r²SCAN+U predicts that KFeAsF₆ in C2, monoclinic has a calculated band gap of 3.53 eV.